First-principles data

Within r2SCANh, BiInS2 in P21/m is found to have a calculated band gap of 0.43 eV.

Within r2SCAN+rVV10, C7H15BrN2O in P2_1 is found to have a field gradient Vzz (O) of -16.5 ×10²¹ V/m², a field gradient's asymmetry (O) of 0.95, a quadrupole coupling size (O) of 10.2 MHz, a highest NQR line (O) of 2.73 MHz, a field gradient Vzz (Br) of 4.33 ×10²¹ V/m² and a field gradient's asymmetry (Br) of 0.54.

Within r2SCAN+rVV10 shifted to the HSE06 gap, Cs3Tb2Br9 in R-3c is found to have a refractive index at 589 nm (across c) of 1.86 and a refractive index at 589 nm (along c) of 1.83.

Hole transport in MoS4Se4W3 in P3m1 was studied in r2SCAN with spin–orbit coupling (remark: The undoped crystal's own electrons and holes change the coefficient by 10 μV/K or more up to 10¹⁹ per cm³ at 900 K, and the second set's often at heavier doping and lower temperature too. Those values hang on the gap, and on giving electrons and holes the same relaxation time. r2SCAN usually makes a gap too narrow. HSE06 gives these bands a gap of 0.95 eV), where its Seebeck coefficient at 300 K (doping 1e+18 per cm³) equals 425 μV/K, its Seebeck coefficient at 300 K (doping 1e+19 per cm³) equals 229 μV/K, its Seebeck coefficient at 300 K (doping 1e+20 per cm³) equals 85 μV/K and its Seebeck coefficient at 300 K (doping 1e+21 per cm³) equals 31 μV/K.

Within r2SCAN meta-GGA, Mg2MnS6Ti2 in C2/m (remark: metallic, and in good metals electrons carry most of the heat) is found to have a bulk over shear modulus of 1.62, a longitudinal sound speed of 6.38 km/s, a transverse sound speed of 3.71 km/s, a mean sound speed of 4.12 km/s, a Debye temperature of 467 K and a minimum lattice thermal conductivity of 1.1 W/(m K).

Within PET-OMat-S (machine-learned potential), Al4Cu2IrPt in Cmm2 is found to have a lowest optical phonon at the zone centre (negative if imaginary) of 34.61 cm⁻¹.

TaNi2Ga on SiGe(001) was studied in r2SCAN meta-GGA, where its interface energy equals 0.35 J/m².

Within r2SCAN+rVV10, In4MnS8Zn in Cm is found to have an exfoliation energy of 21.6 meV/Å², an exfoliation energy of 40 meV/atom, a layer step in vacuum level of 1.67 eV and a layer thickness between outermost nuclei of 9.55 Å.

Within r2SCAN meta-GGA, CuGaGeS4 in I-4 is found to have a vibrational free energy (50 K) of 42 meV/atom, a vibrational free energy (100 K) of 39 meV/atom, a vibrational free energy (200 K) of 23 meV/atom, a vibrational free energy (298 K) of -1 meV/atom, a vibrational free energy (600 K) of -118 meV/atom and a vibrational free energy (1000 K) of -332 meV/atom.

Within r2SCAN meta-GGA, an O_i^{0} center in CuNiSiSr in P-6m2 (vs. pure elements, 32 atoms/cell) is found to have a formation energy of -4.01 eV.

Within r2SCAN meta-GGA, Mg3PdO2(BO3)2 in C2/m is found to have an electron Frohlich coupling of 5.36, a hole Frohlich coupling of 1.93, a hole polaron binding of 144 meV, a hole polaron mass of 2.3 m_e and a mean longitudinal polar phonon of 74 meV.

MnNbV in Imma was studied in r2SCAN meta-GGA, where its elastic constant (C44) equals 77.2 GPa, its elastic constant (C55) equals 79.9 GPa and its elastic constant (C66) equals 89.5 GPa.

Within r2SCAN meta-GGA, Ge2ScY2 in Immm is found to have a field gradient Vzz (Y) of -2.03 ×10²¹ V/m², a field gradient's asymmetry (Y) of 0.80, a field gradient Vzz (Sc) of 3.33 ×10²¹ V/m², a field gradient's asymmetry (Sc) of 0.33, a quadrupole coupling size (Sc) of 17.7 MHz and a highest NQR line (Sc) of 3.75 MHz.

Within SevenNet-l3i5 (machine-learned potential), AgCoTe4 in P2/m is found to have a shear modulus (Hill average) of 13.45 GPa, a Young's modulus (Hill average) of 36.14 GPa, a Poisson's ratio (Hill average) of 0.343, a longitudinal speed of sound in a polycrystal of 2.775 km/s, a transverse speed of sound in a polycrystal of 1.355 km/s and an elastic Debye temperature of 153.8 K.

Nb4C2SeSTe2 in Cm was studied in r2SCAN meta-GGA, where its calculated band gap equals 0.00 eV.

Within r2SCAN with spin–orbit coupling, Ba2YGaTe5 in Cmc21 (remark: The undoped crystal's own electrons and holes change the coefficient by 10 μV/K or more up to 10¹⁸ per cm³ at 600 K and up to 10¹⁹ at 900 K, and the second set's often at heavier doping and lower temperature too. Those values, of which some even have their sign reversed, hang on the gap, and on giving electrons and holes the same relaxation time. r2SCAN usually makes a gap too narrow. HSE06 gives these bands a gap of 0.82 eV) is found to have a undoped conductivity over relaxation time (a, 300 K) of 0.00011 ×10¹⁸ per Ω m s, a undoped conductivity over relaxation time (a, 600 K) of 0.044 ×10¹⁸ per Ω m s, a undoped conductivity over relaxation time (a, 900 K) of 0.45 ×10¹⁸ per Ω m s, a undoped conductivity over relaxation time (b, 300 K) of 5.2e-05 ×10¹⁸ per Ω m s, a undoped conductivity over relaxation time (b, 600 K) of 0.014 ×10¹⁸ per Ω m s and a undoped conductivity over relaxation time (b, 900 K) of 0.11 ×10¹⁸ per Ω m s.

magnesium dichromate in P2_1 was studied in r2SCAN meta-GGA, where its gap slope with pressure equals -30.5 meV/GPa, its calculated gap slope with log volume equals 1.18 eV and its hydrostatic bulk modulus equals 38.9 GPa.

Ba3In3Sn8 in Immm was studied in r2SCAN meta-GGA, where its wavelength (dip in reflectance) equals 480 nm and its reflectance (dip in reflectance) equals 59 %.

CuMnGaS3 in Cm was studied in r2SCAN and HSE06, where its elastic constant (C46) equals -7.6 GPa.

Negative charge carriers (e⁻) in AgCNH2S2 in I-42d was studied in r2SCAN with spin–orbit coupling, where its highest power factor over relaxation time (300 K) equals 6.8 ×10¹⁰ W/(m K² s), its highest power factor over relaxation time (600 K) equals 16 ×10¹⁰ W/(m K² s) and its highest power factor over relaxation time (900 K) equals 21 ×10¹⁰ W/(m K² s).

a-Zr–Hf–Y–Ti–O (16.2 at.% Zr, 10 at.% Hf, 6.5 at.% Y, 1.7 at.% Ti and 65.6 at.% O) was studied in r2SCAN+rVV10 (remark: a learned potential made the glass; this method failed its lab check; its conductivities tend to be low), where its Allen-Feldman thermal conductivity (100 K) equals 0.454 W/(m K), its Allen-Feldman thermal conductivity (150 K) equals 0.643 W/(m K), its Allen-Feldman thermal conductivity (200 K) equals 0.782 W/(m K), its Allen-Feldman thermal conductivity (250 K) equals 0.879 W/(m K), its Allen-Feldman thermal conductivity (400 K) equals 1.03 W/(m K) and its Allen-Feldman thermal conductivity (500 K) equals 1.08 W/(m K).

CsCeTe4 in P4/nbm was studied in r2SCAN+rVV10, where its magnetisation equals 0.050 T.

alpha-magnesium sesquicarbide was studied in r2SCAN meta-GGA, where its Frohlich mass (hole) equals 1.8 m_e and its Frohlich mass (electron) equals 0.65 m_e.

Within r2SCAN+DMFT at 600 K with a fixed double counting, FePd6Au in P4/mmm is found to have a magnetic ions' share of the states at the poorer edge of the gap by DMFT, taken as 0 if there is no gap or a wide band sets it of 0.00 % and a mean lasting moment of the Fe atoms by DMFT of 3.20 μB.

Ti2N2S in P63/mmc was studied in HSE06 hybrid DFT, where its calculated least direct gap equals 1.46 eV, its calculated band gap with spin-orbit coupling equals 0.33 eV and its calculated least direct gap with spin-orbit coupling equals 1.45 eV.

Within optB86b-vdW+SOC, FePd7 in Fm-3m is found to have a magnetic moment of 0.69 μB per atom.

Nb2Mn3Ga in C2 was studied in r2SCAN meta-GGA, where its magnetic moment equals 0.00 μB per atom.

Within r2SCAN meta-GGA, Ti 2p in G-phase Al16Ni7Ti6 (reference: titanium, in space group 194) is found to have a binding energy from the Fermi level of 453.93 eV, a binding energy shift of 0.13 eV, an initial state part of the shift of 0.17 eV and a screening part of the shift of -0.04 eV.

Within r2SCAN meta-GGA, ScIr2 on ZnO(0001) is found to have an interface energy of -2.38 J/m².

Within r2SCAN meta-GGA, Ag2MgSr in R-3m is found to have a shear modulus of 18.1 GPa, a Young's modulus of 46.6 GPa, a Poisson ratio of 0.29, a density of 5.19 g/cm³, a hydrostatic bulk modulus of 34.9 GPa and a universal anisotropy index of 0.37.

Within r2SCAN meta-GGA, La5Sc4 in I4/mmm is found to have a plasma frequency of 2.78 eV, a rms Fermi velocity of 2.61 ×10⁵ m/s, a resistivity times mean free path of 18.0 ×10⁻¹⁶ Ω m², a lowest plasma frequency of 2.49 eV, a highest plasma frequency of 3.30 eV and a resistivity times mean free path along best axis of 13.4 ×10⁻¹⁶ Ω m².

Cl6Cs2LiMo in R-3m was studied in HSE06 hybrid DFT, where its calculated least direct gap equals 3.66 eV.